Within DFT (r2SCAN), InAl₂PSb₂ (space group Imm2, no. 44) is found to have a unit cell volume of 335.1 Å³, a number of atoms in the cell of 12 and a volume per atom of 27.92 Å³.

YNi4B (space group P6/mmm) was studied in DFT (PBE), where its unit cell volume equals 149.9 Å³ and its number of atoms in the cell equals 12.

Co₂Pd₂Pt (space group I4/mmm, no. 139) was studied in DFT (r2SCAN), where its cell volume equals 135.8 Å³ and its number of formula units Z equals 2.

Within DFT (PBE), Li₂InFeSe₄ (space group F222, no. 22) is found to have a conventional cell volume (32 atoms) of 668.0 Å³.

Within PET-MAD-S 1.6 (machine-learned potential), PbNb₂O₆ (space group C2/m, no. 12) is found to have a cell volume (18 atoms) of 268.9 Å³ and a volume per atom of 14.94 Å³.

Within DFT (PBEsol), 2H-SiC is found to have a conventional cell volume (Z = 2) of 41.36 Å³.

orthorhombic BaCl₂ was studied in DFT (r2SCAN), where its unit cell volume equals 355.6 Å³ and its number of formula units Z equals 4.

Within LDA+U, CdZnSiGeAs4 (space group I-4) is found to have a unit cell volume (16 atoms) of 359.9 Å³.

Within hybrid DFT (HSE06), In₄GeO₄ (space group Cmc2₁, no. 36) is found to have a unit-cell volume of 801.8 Å³ and a number of formula units Z of 4.

Within DFT (PBEsol), In₄GaPAs₄ (space group I-4m2, no. 119) is found to have a unit cell volume of 530.4 Å³ and a number of atoms in the cell of 20.

Within r2SCAN+rVV10, LaNi4Bi12 (space group Im-3) is found to have a volume of the unit cell (Z = 2) of 890.5 Å³ and a volume per atom of 26.19 Å³.

TaW₂C₂ (space group Immm, no. 71) was studied in DFT (PBEsol), where its volume of the unit cell equals 118.5 Å³, its number of atoms in the cell equals 10 and its volume per atom equals 11.85 Å³.

Within PET-OMAD-S (machine-learned potential), TaVSi₂As₂ (space group P4mm, no. 99) is found to have a cell volume V (6 atoms) of 89.76 Å³ and a volume per atom of 14.96 Å³.

Within DFT (PBEsol), TlAsF₆ (space group R-3m, no. 166) is found to have a unit cell volume (hexagonal axes, 24 atoms) of 381.0 Å³.

Ti₅RhPd₄ (space group P4/mmm, no. 123) was studied in DFT (r2SCAN), where its unit cell volume equals 152.2 Å³ and its number of formula units Z equals 1.

Within DFT (r2SCAN), Mn₆AlSi (space group C2/m, no. 12) is found to have a cell volume of 212.2 Å³ and a number of atoms in the cell of 16.

Pd2NiSn4 (space group R-3m) was studied in SevenNet-l3i5 (machine-learned potential), where its conventional cell volume (hexagonal axes) equals 435.7 Å³ and its number of formula units Z equals 3.

ScGaBN₃ (space group P-3m1, no. 164) was studied in PET-OMat-S (machine-learned potential), where its cell volume V (Z = 2) equals 131.8 Å³.

VTaC2 (space group R-3m) was studied in PET-OMat-S (machine-learned potential), where its unit cell volume (hexagonal axes, 12 atoms) equals 122.3 Å³.

Within DFT (LDA), TiSiC2 (space group P63mc) is found to have a cell volume V of 90.30 Å³, a number of atoms in the cell of 8 and a volume per atom of 11.29 Å³.

Within MS1, Ca₂SeS (space group R-3m, no. 166) is found to have a unit cell volume (hexagonal axes) of 302.5 Å³ and a number of formula units Z of 3.

Within rVV10, HfSnS2Se2 (space group Cm) is found to have a unit cell volume of 301.9 Å³, a number of formula units Z of 2 and a volume per atom of 25.16 Å³.

Within PET-OMAD-S (machine-learned potential), Ga₄Al₃N₇ (space group R3m, no. 160) is found to have a unit cell volume (hexagonal axes, 42 atoms) of 462.1 Å³.

Within DFT (r2SCAN), Cu2FeTiSe4 (space group I-42m) is found to have a unit-cell volume of 351.0 Å³, a number of atoms in the cell of 16 and a volume per atom of 21.94 Å³.

Within DFT (r2SCAN), PdPt₂S₃ (space group P4₂/mmc, no. 131) is found to have a unit cell volume of 224.9 Å³, a number of formula units Z of 2 and a volume per atom of 18.74 Å³.

KYOS (space group Pmm2, no. 25) was studied in SevenNet-0+D3(BJ) (machine-learned potential), where its conventional cell volume (4 atoms) equals 106.7 Å³.

Within DFT (PBE), chalcopyrite AgGaSe₂ is found to have a unit cell volume (Z = 4) of 413.1 Å³ and a volume per atom of 25.82 Å³.

Mg₂RuIn (space group P6₃/mmc, no. 194) was studied in MACE-MPA-0 (machine-learned potential), where its cell volume V (Z = 2) equals 159.3 Å³.

Within MS0, Sr₂Au₃Ga (space group Pmm2, no. 25) is found to have a cell volume (Z = 1) of 151.7 Å³.

Zn2InCrTe4 (space group P-3m1) was studied in r2SCAN+rVV10, where its conventional cell volume (Z = 1) equals 224.9 Å³.

Within r2SCAN+SOC, Ta₄Ag (space group I4/m, no. 87) is found to have a cell volume of 179.7 Å³, a number of atoms in the cell of 10 and a volume per atom of 17.97 Å³.

Within r2SCAN+SOC, Ba₂ZnIn (space group Fm-3m, no. 225) is found to have a cell volume of 587.3 Å³, a number of atoms in the cell of 16 and a volume per atom of 36.70 Å³.